Calculated properties

Ga2Al2N3As (space group Cmm2); PET-OMAD-S (machine-learned potential); cell volume: 215.0 Å³; number of formula units Z: 2
FeSb2O6 (space group P42/mnm, #136); r2SCAN+U; cell volume: 206.3 Å³; number of formula units Z: 2
CoNi7 (space group P-6m2); EAM (force field); cell volume (8 atoms): 88.00 Å³
Sr2Ge2Si (space group Cmmm, #65); DFT-r2SCAN; cell volume (20 atoms): 557.2 Å³; volume per atom: 27.86 Å³
GaAl3P3Sb (space group Amm2, #38); AM05; cell volume: 358.3 Å³; number of formula units Z: 2; volume per atom: 22.39 Å³
CrCu3TeSe3 (space group R3m, #160); DFT-HSE06; cell volume (hexagonal axes): 575.3 Å³; number of formula units Z: 3; volume per atom: 23.97 Å³
hcp La (space group P63/mmc, #194); DFT-PBEsol; cell volume: 69.32 Å³; number of atoms in the cell: 2; volume per atom: 34.66 Å³
HfMoSi (space group Pnma, #62); vdW-DF-cx; cell volume (Z = 4): 195.4 Å³; volume per atom: 16.28 Å³
Ga3AlN4 (space group Pm); PET-OMAD-S+D3(BJ) (machine-learned potential); cell volume: 87.68 Å³; number of formula units Z: 1; volume per atom: 10.96 Å³
BaSn2F6 (space group Immm, #71); PET-MAD-S 1.6 (machine-learned potential); cell volume: 314.3 Å³; number of atoms in the cell: 18; volume per atom: 17.46 Å³
ZnSnSb2 (space group I-42d); DFT-HSE06; cell volume: 507.4 Å³; number of formula units Z: 4
Pd3Ag3Sn2 (space group Pm, #6); DFT-PBEsol; cell volume: 144.1 Å³; number of atoms in the cell: 8; volume per atom: 18.01 Å³
Bi4Y3InO12 (space group P1, #1); DFT-PBEsol; cell volume (Z = 1): 296.0 Å³
Mo; DFT-r2SCAN; cell volume: 31.40 Å³; number of atoms in the cell: 2; volume per atom: 15.70 Å³
ScTaCo (space group P4/nbm); r2SCAN+rVV10; cell volume (24 atoms): 395.2 Å³
Sr2IrCd (space group Cm); DFT-HSE06; cell volume (Z = 2): 287.0 Å³; volume per atom: 35.88 Å³
SrHN (space group Pnma); DFT-r2SCAN; cell volume: 166.4 Å³; number of atoms in the cell: 12
CoPt3 (space group Pm-3m); r2SCAN+D3; cell volume (4 atoms): 57.16 Å³; volume per atom: 14.29 Å³
SmMgAl4 (space group F-43m, #216); DFT-r2SCAN; cell volume (Z = 4): 477.6 Å³
Fe3Pt4Ga (space group Pmmm); DFT-r2SCAN; cell volume: 113.0 Å³; number of atoms in the cell: 8
B4NPAs2 (space group Pmm2, #25); GFN1-xTB (tight binding); cell volume (8 atoms): 115.5 Å³; volume per atom: 14.44 Å³
K2WCl6 (space group I4/m, #87); r2SCAN+rVV10; cell volume (18 atoms): 464.9 Å³
GeI3 (space group R-3, #148); r2SCAN+rVV10; cell volume (hexagonal axes, 24 atoms): 848.9 Å³
Ta2Co2Al (space group P4/mbm, #127); DFT-r2SCAN; cell volume: 142.3 Å³; number of atoms in the cell: 10; volume per atom: 14.23 Å³